Simulation summary

compound  space group  functional  remark  result
La3Mn4Sn4  Immm  DFT-PBEsol  not the ground state  unit cell volume 506.7 Å³; number of formula units Z 2
Co4AlFe3  Im-3m, No. 229  EAM (force field)  -  unit cell volume 187.1 Å³; number of formula units Z 2
Ga4Ti7O16  R-3m, No. 166  DFT-r2SCAN  -  unit cell volume (hexagonal axes, 81 atoms) 881.3 Å³
LiPaF6  Fm-3m, No. 225  DFT-r2SCAN  -  unit cell volume (Z = 4) 558.1 Å³; volume per atom 17.44 Å³
Pd3PtAu2In6  Immm, No. 71  DFT-r2SCAN  -  unit cell volume 438.8 Å³; number of formula units Z 2
Li2PdH4  I4/mmm  DFT-PBE  -  unit cell volume (Z = 2) 132.7 Å³
GaAlNAs  P222_1, No. 17  DFT-r2SCAN  -  unit cell volume 128.4 Å³; number of formula units Z 2; volume per atom 16.05 Å³
Na3Bi2O6  P2/c  DFT-r2SCAN  -  unit cell volume (44 atoms) 641.1 Å³
SrTiO3  Imma  DFT-PBEsol  -  unit cell volume 235.2 Å³; number of atoms in the cell 20
Sc4Ru3Ir  Im-3m  PET-OMAD-S (machine-learned potential)  -  unit cell volume 254.4 Å³; number of atoms in the cell 16
TiFe6Co3  P4/mmm, No. 123  DFT-PBE  -  unit cell volume 118.9 Å³; number of atoms in the cell 10
WMoPt3Al7  P312, No. 149  DFT-PBE  -  unit cell volume (12 atoms) 183.4 Å³; volume per atom 15.28 Å³
SrMg2Al2  I4/mmm, No. 139  DFT-r2SCAN  -  unit cell volume 257.6 Å³; number of atoms in the cell 10
KIn2PuCl6  R3, No. 146  r2SCAN+rVV10  -  unit cell volume (hexagonal axes, 30 atoms) 943.5 Å³
Cu2CdSiS4  Pmn2_1, No. 31  DFT-r2SCAN  -  unit cell volume (16 atoms) 305.8 Å³
MgAl5  C2/m, No. 12  MEAM (force field)  -  unit cell volume 211.0 Å³; number of formula units Z 2; volume per atom 17.58 Å³
tricalcium uranate (Ca3UO6)  R-3, No. 148  DFT-r2SCAN  -  unit cell volume (hexagonal axes, 60 atoms) 913.8 Å³; volume per atom 15.23 Å³
RhGe3BAs4  P1, No. 1  DFT-r2SCAN  -  unit cell volume 165.3 Å³; number of atoms in the cell 9; volume per atom 18.37 Å³
CsCl-type CsBr  Pm-3m  AM05  -  unit cell volume 80.02 Å³; number of atoms in the cell 2
TaNbMn  Ima2, No. 46  DFT-PBEsol  -  unit cell volume 186.3 Å³; number of formula units Z 4; volume per atom 15.52 Å³
Ta3V2W  Cmmm  DFT-r2SCAN  -  unit cell volume 193.6 Å³; number of atoms in the cell 12
CrAu14Zn  Amm2  DFT-r2SCAN  -  unit cell volume 552.0 Å³; number of atoms in the cell 32
SrLa2FeO5  I4/mcm, No. 140  PBE+U  -  unit cell volume (Z = 4) 555.5 Å³
NaTlS2  P-6m2, No. 187  ωB97X  -  unit cell volume 112.7 Å³; number of atoms in the cell 4; volume per atom 28.18 Å³
Nb8Fe  Fmmm, No. 69  DFT-r2SCAN  -  unit cell volume 615.4 Å³; number of atoms in the cell 36
Sr6Pt  Pnma, No. 62  DFT-r2SCAN  -  unit cell volume (28 atoms) 1387 Å³
Cs2CuAsCl6  Fm-3m, No. 225  DFT-PBE  -  unit cell volume 1082 Å³; number of atoms in the cell 40; volume per atom 27.05 Å³
MnFe3Ga  P2_1/m, No. 11  DFT-r2SCAN  -  unit cell volume (10 atoms) 126.2 Å³; volume per atom 12.62 Å³
Ga4B3As7  R3  MACE-MPA-0 (machine-learned potential)  -  unit cell volume (hexagonal axes) 799.0 Å³; number of atoms in the cell 42; volume per atom 19.02 Å³
LuCuPI  P3m1, No. 156  PET-OMat-S+D3(BJ) (machine-learned potential)  -  unit cell volume 100.4 Å³; number of atoms in the cell 4
RbLiO  Cmce, No. 64  r2SCAN+rVV10  -  unit cell volume (24 atoms) 381.6 Å³
Ni2Ag2SnSb  P4mm  r2SCAN+rVV10  -  unit cell volume (6 atoms) 100.5 Å³